Simulation summary

Ca2NiPt3 in R-3m, rhombohedral was studied in r²SCAN, where its wavenumber of the lowest-lying optical phonon at the Brillouin zone centre (negative if imaginary) equals 76.95 1/cm.

Hf6C3O2N in C2/m, monoclinic was studied in r²SCAN, where its Fermi-level DOS projected onto Hf 5d orbitals (per eV per Hf atom) equals 0.37, its Fermi-level DOS projected onto C 2p orbitals (per eV per C atom) equals 0.058, its Fermi-level DOS projected onto O 2p orbitals (per eV per O atom) equals 0.076 and its Fermi-level DOS projected onto N 2p orbitals (per eV per N atom) equals 0.080.